Computed values

| Formula | Space group | Functional | Computed band gap with spin-orbit coupling [eV] |
|---|---|---|---|
| aluminum tin selenide AlSnSe | R-3m, no. 166 | HSE06 | 0.00 |